HSE06 gives the (111) surface of La3InTe6 [Cmc21] (ending in Te over In, from the bulk band edges) a conduction band minimum below the vacuum level of 3.72 eV.